Compound  Symmetry  Theory  Electron peak velocity v_peak [10⁷ cm/s]  Field required for 90% of maximum electron velocity [kV/cm]  Monte Carlo electron mobility along the field [cm2/V·s]  Average energy per electron in an electric field of 300 kV/cm [eV]  Average electron velocity over the first 50 nm at 300 kV/cm [10⁷ cm/s]  Electron drift velocity at 300 kV/cm [10⁷ cm/s]
rhombohedral Zn2InSbO6  R3  ensemble Monte Carlo (on r2SCAN's valleys corrected by HSE06)  2.59  270  210  0.487  2.32  2.50